| Crystal | Symmetry | Case | Functional | Remark | Result |
|---|---|---|---|---|---|
| monoclinic UTlTe2Br | P2_1/m | - | r²SCAN+rVV10 | - | E_hull 75 meV atom⁻¹; cohesive energy per atom 3.91 eV per atom; mass per unit volume 6.95 g/cm3; formation energy with SOC -0.927 eV per atom |
| orthorhombic KTaP4O13 | P2_12_12_1 | potassium self-interstitial | r²SCAN with HSE06 band edges | further charges may be stable | no-phonon line energy for hole trapping by the defect in charge state 0 4.06 eV; Franck-Condon shift d_FC for capture of a hole by a center of charge 0 1.01 eV; average phonon energy ⟨ħω⟩ for hole trapping at a defect of charge 0 111 meV; lower bound on the electron–phonon coupling strength (Huang–Rhys S) for hole capture at defect charge 0 9.1; classical activation barrier to radiationless hole capture at a centre of charge 0 2.32 eV; peak photon energy emitted if hole capture by the 0 charge state is radiative 3.06 eV |